Si₂Se, point defect Bi_{Se} in a sheet, site fraction 1/16 by DFT (LDA) (remark: doubtful) → work function 4.86 eV
Cu3Au-type Ni₃In(110) by DFT-r2SCAN → work function 4.32 eV
FeCoGa(001) (I4mm), a half layer of Ga termination above Co by DFT-r2SCAN → work function 4.53 eV
Mg2AgSn (P4/mmm), (001) surface, ending in Mg over Ag by DFT-r2SCAN → work function 3.19 eV
V5Si3 (I4/mcm), (321) surface by DFT-r2SCAN → work function 4.22 eV
V₄MoSb₄(100) (I4/m), Sb termination above V by DFT-r2SCAN → work function 4.58 eV
Hf₂Pd₃Zn(101̄2) (P3̄m1) by DFT-r2SCAN → work function 4.04 eV
Nb6PdPt (Pm-3), (211) surface by DFT-r2SCAN → work function 3.97 eV
Cr₂Si(111) (I4/mcm) by DFT-r2SCAN → work function 4.32 eV
La2Cu3Ga (Fmmm), (001) surface, ending in half a plane of CuGa over 2 La by DFT-r2SCAN → work function 3.47 eV
ZnAl₃(010) (C2/m), 4.2 Å thin film by DFT-r2SCAN → work function 4.35 eV
Ho₂Rh₃Ge₅(121) (Ibam) by DFT-r2SCAN → work function 3.53 eV
Zr₁₀Si₇(0001) (P3̄1m), a half layer of Zr termination above Zr₃Si₃ by DFT-r2SCAN → work function 3.18 eV
La₃TlC(100) (Pm3̄m), La₂C termination above LaTl by DFT-r2SCAN → work function 2.80 eV
HfPd₂Ag₃(001) (P4/mmm) by DFT-PBEsol → work function 3.97 eV
AgIrSbO₆(0001) (P3̄1c), a half layer of Ag termination above 3 O by DFT-r2SCAN → work function 6.11 eV